Computed values

crystal; space group; method; remark; total spin moment [μB/formula unit]
V2PdPtGe2; #26; GGA-PBEsol; not the ground state; 1.90